crystal & symmetry & system & functional & result \\
\hline
BGa₃N₂P₂ & #115 & - & DFT-r2SCAN & lowest optical phonon at the zone centre (negative if imaginary) 123.2 cm⁻¹ \\
cassiterite (tin dioxide) & - & -2.4% biaxial strain in the (100) plane & rigid-ion Morse (force field) & lowest optical phonon at the zone centre (negative if imaginary) 168.7 cm⁻¹ \\
Cu3Au-type PbPt₃ & - & - & PET-MAD-S 1.6 (machine-learned potential) & lowest optical phonon at the zone centre (negative if imaginary) 76.03 cm⁻¹ \\
GaOPS₃ & #1 & -1.2% uniaxial strain along [001] & DFT-PBEsol & lowest optical phonon at the zone centre (negative if imaginary) 89.47 cm⁻¹; mean electronic relative permittivity 5.033; long-wavelength refractive index (mean over directions) 2.243 \\
AuCu₃Pd₂ & #123 & - & EAM (force field) & lowest optical phonon at the zone centre (negative if imaginary) 81.78 cm⁻¹ \\
hexagonal diamond silicon & - & +1.5% shear strain between [1-100] and [0001] & DFT-r2SCAN & lowest optical phonon at the zone centre (negative if imaginary) 108.9 cm⁻¹ \\
Hf₂NZn & #194 & - & AM05 & lowest optical phonon at the zone centre (negative if imaginary) 49.06 cm⁻¹ \\
BCl & #137 & at 1.5 GPa & PET-OMat-S+D3(BJ) (machine-learned potential) & lowest optical phonon at the zone centre (negative if imaginary) 64.06 cm⁻¹ \\
AsInRb & #12 & - & DFT-r2SCAN & lowest optical phonon at the zone centre (negative if imaginary) 58.58 cm⁻¹ \\
In₇P₆Sb & #160 & +3% shear strain between [1-100] and [11-20] & PET-OMAD-S (machine-learned potential) & lowest optical phonon at the zone centre (negative if imaginary) 23.14 cm⁻¹ \\
CaGa₂Si₂ & #164 & - & DFT-HSE06 & lowest optical phonon at the zone centre (negative if imaginary) 43.88 cm⁻¹ \\
Ta₂O₅ (tantala) & #59 & -3% biaxial strain in the (001) plane & DFT-PBEsol & lowest optical phonon at the zone centre (negative if imaginary) 17.42 cm⁻¹ \\